Simulation summary

When K2ZnV2O7 (space group P-421m) (temperature: 300, mass of: Zn, mass: 24.3) is calculated with Boltzmann equation in the hybrid HSE06, with Zn's mass set to 24.3, the wave-like tunneling fraction of κ_L at room temperature from the HSE06 Boltzmann transport equation with one element's atomic mass altered is 37.77 %, the four-phonon scattering fraction for heat-carrying phonons at room temperature (BTE, HSE06, one element's mass changed) is 25.1 %, the κ_L-weighted median phonon MFP at room temperature (HSE06 BTE, one element's atomic mass modified) is 3.0 nm, the κ_L along a at room temperature (HSE06 BTE, one element's mass changed) is 1.45 W/(m·K), the b-axis lattice thermal conductivity κ_lat at room temperature with mass substitution on one element (HSE06, phonon BTE) is 1.45 W/(m·K) and the lattice thermal conductivity along the c axis at room temperature (BTE, HSE06) with the atomic mass of one element altered is 0.61 W/(m·K).
When SrMg2N2 (space group P-3m1) (temperature: 300, mass of: Sr, mass: 24.3) is calculated with Boltzmann equation in the hybrid HSE06, with Sr's mass set to 24.3, the wave-like tunneling fraction of κ_L at room temperature from the HSE06 Boltzmann transport equation with one element's atomic mass altered is 2.70 %, the four-phonon scattering fraction for heat-carrying phonons at room temperature (BTE, HSE06, one element's mass changed) is 5.2 %, the κ_L-weighted median phonon MFP at room temperature (HSE06 BTE, one element's atomic mass modified) is 20.5 nm, the κ_L along a at room temperature (HSE06 BTE, one element's mass changed) is 15.01 W/(m·K), the b-axis lattice thermal conductivity κ_lat at room temperature with mass substitution on one element (HSE06, phonon BTE) is 15.01 W/(m·K) and the lattice thermal conductivity along the c axis at room temperature (BTE, HSE06) with the atomic mass of one element altered is 12.15 W/(m·K).
When Zn4SeS3 (space group R3m) (temperature: 300, mass of: Zn, mass: 112.4) is calculated with Boltzmann equation in the hybrid HSE06, with Zn's mass set to 112.4, the wave-like tunneling fraction of κ_L at room temperature from the HSE06 Boltzmann transport equation with one element's atomic mass altered is 1.00 %, the four-phonon scattering fraction for heat-carrying phonons at room temperature (BTE, HSE06, one element's mass changed) is 17.0 %, the κ_L-weighted median phonon MFP at room temperature (HSE06 BTE, one element's atomic mass modified) is 379.3 nm, the κ_L along a at room temperature (HSE06 BTE, one element's mass changed) is 20.91 W/(m·K), the b-axis lattice thermal conductivity κ_lat at room temperature with mass substitution on one element (HSE06, phonon BTE) is 20.91 W/(m·K) and the lattice thermal conductivity along the c axis at room temperature (BTE, HSE06) with the atomic mass of one element altered is 18.98 W/(m·K).